r2SCAN+rVV10 run on RbTlGa2I4 (rubidium thallium gallium iodide) [P2/m, monoclinic] finished: VB1–VB2 splitting = 0.65 eV
HSE06 with spin–orbit coupling run on Bi4Se5S [C2/m] finished: Seebeck coefficient at zero doping and 300 K with 1/τ(E) ∝ DOS(E) = -133 μV K⁻¹, Seebeck coefficient at zero doping and 600 K with 1/τ(E) ∝ DOS(E) = -97 μV K⁻¹, Seebeck coefficient at zero doping and 900 K with 1/τ(E) ∝ DOS(E) = -94 μV K⁻¹
r2SCAN+U run on WO(PO4) [C2/c, monoclinic] finished: AFM–PM transition temperature TN = 37 K, mean-field ordering temperature = 52 K, Curie-Weiss temperature θCW = -11 K, spin wave (SW) bandwidth WSW = 38 meV, max. magnon speed = 9.6 km s⁻¹, minimum magnon velocity v_min = 6.9 km s⁻¹
r2SCAN run on InYSe2 (indium yttrium selenide) [C2/c, monoclinic] finished: density of electronic states g(E) within roughly 0.2 eV on either side of the Fermi level = 0.291 states/eV per atom
r2SCAN run on CsSbO2 [C2/c, monoclinic] finished: hole effective mass mh* at 2° from [001] = 1.3 mₑ, hole mass along the b-axis = 17 mₑ, hole effective mass at 2° from the normal to the bc plane = 20 mₑ
PBEsol run on FrAu2CuSe2 (francium gold copper selenide) [C2/m, monoclinic], +2% uniaxial strain along [010], other dimensions held finished: softest optical mode frequency at q = 0 (negative if unstable) = 30.76 cm-1, ⟨ε∞⟩ = 6.169, orientationally averaged refractive index in the long-wavelength limit = 2.484
r2SCAN with HSE06 band edges run on BaSb2O6 [P-31m, trigonal], H interstitial, in the growth that favours it most (remark: further charges may be stable) finished: defect formation energy ΔHD,q (q = +1, EF = EV) = -2.34 eV, defect formation energy ΔHD,q (q = -1, EF = EV) = 7.21 eV
r2SCAN run on AcMnO2S [Cmcm, orthorhombic] finished: heat of formation = -2.59 eV per atom
r2SCAN run on Li5CmO5 [C2/m, monoclinic] finished: average Bader charge of Li = 0.90 e, Bader partial charge averaged over Cm sites = 2.29 e, average Bader charge of O = -1.35 e
r2SCAN run on Sr-Au-Pb compound Sr2Au2Pb [Cmmm, orthorhombic] finished: ρλ along the worst axis = 24.4 ×10⁻¹⁶ Ω m²
PBEsol run on Hf2TaIrO8 [Cmm2] finished: softest optical mode frequency at q = 0 (negative if unstable) = 55.30 cm-1
HSE06 run on MgGa2VO6 [P1] finished: maximum magnitude of the atomic-sphere moment μ(V) = 0.77 Bohr magnetons
r2SCAN run on RbBiF6 (rubidium bismuth fluoride) [R-3, rhombohedral] finished: abs(CQ) for Bi = 73.4 MHz, frequency of the uppermost Bi NQR line = 12.2 MHz, EFG Vzz (F) = 17.4 ×10²¹ V/m², F-site field-gradient asymmetry parameter = 0.07
r2SCAN run on Mg-Ag-Ga compound Mg6Ag5Ga [Cmmm, orthorhombic] finished: real dielectric function ε1(633 nm) = -26, ε2 at 633 nm = 19
PET-OMAD-S (machine-learned potential) run on Sr2SnO2SeS [Cm, monoclinic], -1% biaxial strain in the (100) plane finished: strain energy Es = 1.374 meV atom⁻¹, average in-plane stress (σxx + σyy)/2 (tensile > 0) = -1.123 GPa
r2SCAN run on AgInGeS4 [I-4] finished: shear elastic modulus = 18.8 GPa, elastic modulus = 47.8 GPa, Poisson's ratio = 0.27, density = 4.28 g cm⁻³, K = 35.1 GPa, A^U = 0.92
r2SCAN+rVV10 run on C5H10N7NaO2 [P-1], (011) surface, ending in 2 H over HO finished: surface energy = 0.20 J m⁻²
HSEsol+SOC run on MgZnTe2 (magnesium zinc telluride) [I-42d, tetragonal] finished: softest optical mode frequency at q = 0 (negative if unstable) = 55.30 cm-1
r2SCAN run on Mo-Mn compound MoMn5 [F-43m, cubic] finished: EFG Vzz (Mo) = -3.22 ×10²¹ V/m², Mo-site field-gradient asymmetry parameter = 0.00, abs(CQ) for Mo = 1.72 MHz, frequency of the uppermost Mo NQR line = 0.515 MHz
r2SCAN+rVV10 run on film of bcc Ra(110) on cubic AlSb(110) (remark: this method failed a lab check: work of separation) finished: work of separation = 1.09 J m⁻²
r2SCAN run on Li4PN3 [Cc] finished: VB1–VB2 splitting = 0.01 eV
r2SCAN+rVV10 run on Sr2GeTe2S2 [P21/m, monoclinic] finished: electron effective mass m* = 0.33 mₑ
r2SCAN+U run on Ca2UF8 (calcium uranium fluoride) [I4/mmm, tetragonal] finished: convex hull distance ΔE_hull = 70 meV atom⁻¹, density = 4.70 g cm⁻³
r2SCAN run on Y-Rh-Ga compound Y2Rh2Ga [Immm, orthorhombic] finished: position of the reflectivity dip = 510 nm, R at the reflectance dip = 43 %
r2SCAN run on MnFe6Al3 [P21/m] finished: elastic stiffness C44 = 129 GPa, elastic stiffness C55 = 116 GPa, elastic stiffness C66 = 48.5 GPa, elastic stiffness C15 = -21.6 GPa, elastic stiffness C25 = -25.0 GPa, elastic stiffness C35 = 52.4 GPa
HSE06 run on Li3Mn3Ti2O10 (lithium manganese titanium oxide) [P-1, triclinic] finished: maximum magnitude of the atomic-sphere moment μ(Mn) = 3.35 Bohr magnetons
r2SCAN run on beta-Mg17Al12, isolated Mn solute atom (remark: it replaces Al; with a chemical potential of 0.0 eV for the replaced atom) finished: heat of solution ΔH_sol from the pure element = -0.04 eV
r2SCAN+rVV10 run on film of tetragonal Cu2CdSiTe4(110) on hexagonal WSe2(0001) finished: work of separation = 0.209 J m⁻², minimum distance across the interface d_min = 2.47 Å, interface dipole = 0.549 eV
r2SCAN+U run on trirutile Fe2TeO6 finished: convex hull distance ΔE_hull = 0.0 meV atom⁻¹, density = 5.72 g cm⁻³, DFT+SOC formation energy = -1.499 eV per atom
PBEsol run on Sr-Ni-Pt-Ga compound Sr2NiPt5Ga8 [Cm, monoclinic], middle pair (remark: doubtful: the reference from which the result counts may be unsound) finished: pair association energy (negative favors association) = -0.246 eV
r2SCAN+rVV10 run on CdZnTe2 (cadmium zinc telluride) [R3m, rhombohedral], at 300 K finished: median free path of the heat carriers = 71 nm, median heat-carrier speed = 1.7 km s⁻¹, median τph (heat carriers) = 46 ps
r2SCAN+rVV10 run on film of TiO2(101) [P42/mnm] on orthorhombic MgB4(001), lattice match 3 finished: work of separation = 2.34 J m⁻², minimum distance across the interface d_min = 1.47 Å, interface dipole = 1.04 eV